Computed values

NiAl(110)/AlN(10−10) | r2SCAN+rVV10 | vertical distance across the interface: 2.15 Å
Ca6(Te2O6)(TeO3)2Br4 [C2/m] | r2SCAN meta-GGA | average volume per atom: 18.1 Å^3/atom
tetragonal FeGeK2Te4 [I-42m, #121] | r2SCAN+rVV10 | average volume per atom: 31.6 Å^3/atom
hexagonal AsAuC2Zr4 [P-6m2, #187] | r2SCAN meta-GGA | imaginary dielectric function ε2 (interband only) at 0.5 eV: 64 | imaginary dielectric function ε2 (interband only) at 0.75 eV: 47 | imaginary dielectric function ε2 (interband only) at 1 eV: 46 | imaginary dielectric function ε2 (interband only) at 1.25 eV: 29 | imaginary dielectric function ε2 (interband only) at 1.5 eV: 16 | imaginary dielectric function ε2 (interband only) at 2 eV: 6.6
cubic GaP(110) grown on orthorhombic SnS(100) | r2SCAN+rVV10 | ideal work of separation (W_sep): 0.45 J/m^2 | minimum interfacial distance: 2.31 Å | interface dipole barrier: 1.19 eV
cubic InSe8Ta4 [F-43m, #216] | r2SCAN meta-GGA | local magnetic moment on Ta: 0.09 μB
triclinic C8H14ClGaN6S2 [P-1, #2], Ga monovacancy, chemical potential limit: equilibrium with host decomposition phases | r2SCAN+rVV10 with HSE06 band edges | formation energy (EF = Eg/2): 3.25 eV
trigonal CNb2STe [P3m1, #156] | r2SCAN+rVV10 | density of states at the Fermi level with spin-orbit coupling: 0.20 per eV per atom
BaRh3 [R-3m] | r2SCAN meta-GGA | ε′(633 nm): -6.4 | absorptive part ε2 of the complex permittivity for 633 nm light: 22
orthorhombic Nb5SbTa6 [Immm, #71] | r2SCAN meta-GGA | ε′(633 nm): -3.2 | absorptive part ε2 of the complex permittivity for 633 nm light: 18
SrRu2As2 [I4/mmm], (101) surface, ending in As over Ru | r2SCAN meta-GGA | outward relaxation of surface As atoms relative to the slab center: 0.01 Å
monoclinic Ba2MnO8P2 [P2_1/c, #14] | r2SCAN+U shifted to the HSE06 gap | zero-frequency electronic refractive index: 1.68 | high-frequency dielectric constant: 2.83 | n at 589 nm: 1.70 | optical birefringence (λ → ∞): 0.010 | birefringence at 589 nm: 0.011 | Abbe number: 63